Calculated properties

1. antifluorite Na2S (space group Fm-3m), interstitial H, in the growth that favours it most: r²SCAN with HSE06 band edges formation energy (charge +1, Fermi level at VBM) -0.29 eV, formation energy (charge 0, Fermi level at VBM) 1.74 eV, formation energy (charge -1, Fermi level at VBM) 4.43 eV
2. Pb2Ti3O8 (space group C2/m, monoclinic), substitutional fluorine on the oxygen site, site 8j at 0.09 0.23 0.89, in the growth that favours it most: r²SCAN+rVV10 with HSE06 band edges (remark: further charges may be stable) formation energy (charge +1, Fermi level at VBM) -1.63 eV
3. Zr3Sn2Se8 (space group C2/m), interstitial Se, in the growth that favours it most: r²SCAN+rVV10 with HSE06 band edges (remark: further charges may be stable) formation energy (charge 0, Fermi level at VBM) 0.65 eV, formation energy (charge -2, Fermi level at VBM) 3.03 eV
4. Sr2SnS4 (space group Ama2, orthorhombic), substitutional nitrogen on the sulfur site, site 4b at 0.25 0.07 0.81, in the growth that favours it most: r²SCAN+rVV10 with HSE06 band edges formation energy (charge +2, Fermi level at VBM) 1.89 eV, formation energy (charge 0, Fermi level at VBM) 3.57 eV, formation energy (charge -1, Fermi level at VBM) 5.05 eV
5. Li4WO5 (space group P-1), Cl on O's site, site 2i at 0.28 0.01 0.25, in the growth that favours it most: r²SCAN with HSE06 band edges (remark: further charges may be stable) formation energy (charge +1, Fermi level at VBM) -1.71 eV, formation energy (charge 0, Fermi level at VBM) 2.20 eV, formation energy (charge -1, Fermi level at VBM) 6.81 eV
6. Mg6CdZnO8 (space group P4/mmm), Mg vacancy, site 1a at 0 0 0, in the growth that favours it most: r²SCAN with HSE06 band edges formation energy (charge 0, Fermi level at VBM) 2.02 eV, formation energy (charge -1, Fermi level at VBM) 2.06 eV, formation energy (charge -2, Fermi level at VBM) 2.23 eV
7. M-Nb2O5 (space group I4/mmm), O vacancy, site 16l at 0.07 0.21 0, in the growth that favours it most: r²SCAN with HSE06 band edges (remark: further charges may be stable; By its imaginary polar vibration the perfect crystal would distort at 0 K, and these numbers are for the undistorted form) formation energy (charge +2, Fermi level at VBM) -4.04 eV, formation energy (charge 0, Fermi level at VBM) 1.64 eV
8. 2H-WSe2 (space group P63/mmc), interstitial Ti, in the growth that favours it most: r²SCAN+rVV10 with HSE06 band edges (remark: further charges may be stable) formation energy (charge +4, Fermi level at VBM) 3.00 eV, formation energy (charge +3, Fermi level at VBM) 2.81 eV, formation energy (charge +2, Fermi level at VBM) 2.49 eV, formation energy (charge +1, Fermi level at VBM) 3.36 eV
9. pucherite (BiVO4), substitutional lead on the bismuth site, in the growth that favours it most: r²SCAN with HSE06 band edges formation energy (charge 0, Fermi level at VBM) 1.49 eV, formation energy (charge -1, Fermi level at VBM) 2.27 eV
10. MgZn3Se4 (space group I-42m, tetragonal), magnesium vacancy, in the growth that favours it most: r²SCAN with HSE06 band edges (remark: further charges may be stable) formation energy (charge +3, Fermi level at VBM) 1.32 eV, formation energy (charge +2, Fermi level at VBM) 1.21 eV, formation energy (charge 0, Fermi level at VBM) 2.28 eV, formation energy (charge -1, Fermi level at VBM) 2.69 eV, formation energy (charge -2, Fermi level at VBM) 3.98 eV
11. Bi4Ge3O12 (space group I-43d, cubic), substitutional promethium on the bismuth site, in the growth that favours it most: r²SCAN with HSE06 band edges formation energy (charge 0, Fermi level at VBM) 0.31 eV
12. Cu2MgSiTe4 (space group I-42m), Cu on Mg's site, in the growth that favours it most: r²SCAN+rVV10 with HSE06 band edges formation energy (charge 0, Fermi level at VBM) 0.52 eV, formation energy (charge -1, Fermi level at VBM) 0.59 eV